DFT results

Ge3Sb4Se9S3 (R3c) by r²SCAN → volume of the conventional unit cell (hexagonal axes, Z = 6) 3065 Å³, volume per atom 26.89 Å³
trigonal Te (P3121) by PBE → volume of the conventional unit cell 103.3 Å³, number of atoms in the cell 3
Y3PdZn2 (P4/mmm) by HSE06 → cell volume 135.3 Å³, number of formula units Z 1
orthorhombic RhIn2 (Cmcm) by r²SCAN → volume of the unit cell (Z = 4) 243.8 Å³
tetragonal V2NbCu3 (P4/mmm) by HSEsol → unit cell volume (Z = 1) 77.29 Å³, volume per atom 12.88 Å³
monoclinic Ba2SnTe3 (C2/m) by MACE-MPA-0 (machine-learned potential) → unit cell volume (12 atoms) 485.9 Å³
rutile IrO2 by revTPSS → volume of the unit cell 64.14 Å³, number of atoms in the cell 6
FeCoPt (Imm2) by PBEsol → unit cell volume 74.56 Å³, number of atoms in the cell 6, volume per atom 12.43 Å³
CaCu5-type LaCo5 (P6/mmm) by PBE → unit cell volume (Z = 1) 86.90 Å³
orthorhombic Cr2RhWO8 (Cmmm) by r2SCAN+U → cell volume V (Z = 2) 249.1 Å³, volume per atom 10.38 Å³
triclinic C6H10Cl4N4Ni (P-1) by rVV10 → unit-cell volume (25 atoms) 300.7 Å³
tetragonal LaCu2Zn2 (I4/mmm) by r2SCAN+D3(BJ) → volume of the conventional unit cell (10 atoms) 176.9 Å³
monoclinic Pb2Ge7Si (Cm) by PBEsol → volume of the unit cell 513.0 Å³, number of atoms in the cell 20, volume per atom 25.65 Å³
tetragonal Dy2La5Ni2Bi (P4/mbm) by PBE → volume of the unit cell (Z = 2) 603.4 Å³, volume per atom 30.17 Å³
tetragonal YAgAu (P4/mmm) by r²SCAN → unit cell volume (Z = 2) 126.1 Å³
Au by LDA → volume of the unit cell (4 atoms) 66.26 Å³